Computed values

Crystal & Space group & Functional & Result \\
\hline
Nd2Ni2Ga & Immm & SevenNet-l3i5 (machine-learned potential) & volume of the unit cell 200.0 Å³; number of formula units Z 2 \\
K2Bi8Se13 & C2/m & r²SCAN+rVV10 & volume of the unit cell 1375 Å³; number of atoms in the cell 46 \\
CaGaAl & Pnma & r2SCAN & volume of the unit cell (Z = 4) 257.5 Å³; volume per atom 21.46 Å³ \\
C14H24Ge2 & C2/m & HSE06+D3 & volume of the unit cell 801.9 Å³; number of atoms in the cell 80 \\
Zr2NbCN2 & Pm & PBEsol & volume of the unit cell (6 atoms) 75.07 Å³; volume per atom 12.51 Å³ \\
ZnSc8Hf6N15 & C2/m & PBEsol & volume of the unit cell 670.8 Å³; number of atoms in the cell 60 \\
Nd2WO6 & P212121 & HSE06 & volume of the unit cell 529.6 Å³; number of formula units Z 4; volume per atom 14.71 Å³ \\
C8H24Ge2InP & P-1 & r²SCAN+rVV10 & volume of the unit cell (72 atoms) 723.6 Å³; volume per atom 10.05 Å³ \\